Simulation summary

Task: estimate the r2SCAN result for tetragonal RbK2RuO4 in I-4.
Answer: volume 20.3 Å³/atom

Task: estimate the PBEsol+D3(BJ) result for Ga$_2$AlNP$_2$ in #119.
Answer: calculated smallest direct gap 0.645 eV

Task: estimate the r2SCAN result for WRu$_2$Ir in #63.
Answer: states at the Fermi level 0.65 per eV per atom

Q: What does r²SCAN+U give for SnWF$_6$ in #15?
A: The electrons per atom (filled shells, Sn 5s) is 1.8, the band centre from the valence band top (filled shells, Sn 5s) is -3.95 eV, the electrons per atom (filled shells, Sn 5p) is 0.7, the band centre from the valence band top (filled shells, Sn 5p) is -5.05 eV, the electrons per atom (filled shells, W 5d) is 3.3 and the band centre from the valence band top (filled shells, W 5d) is -4.07 eV.